## 2D heterostructure molybdenum diselenide/tellurium dioxide
HSE06 with r²SCAN's spin-orbit shift results
calculated lower sheet's gap: 3.665 eV
calculated upper sheet's gap: 1.795 eV

## 2D heterostructure hafnium diselenide/zirconium diselenide
HSE06 with r²SCAN's spin-orbit shift results
calculated lower sheet's gap: 1.08 eV
calculated upper sheet's gap: 1.13 eV

## 2D heterostructure bismuth tellurobromide/germanium monohydride
HSE06 with r²SCAN's spin-orbit shift results
remark: unreliable, as it has next to no gap
calculated lower sheet's gap: 1.95 eV
calculated upper sheet's gap: 1.41 eV

## 2D heterostructure hafnium disulfide/MoSi2N4
HSE06 with r²SCAN's spin-orbit shift results
calculated lower sheet's gap: 2.396 eV
calculated upper sheet's gap: 2.007 eV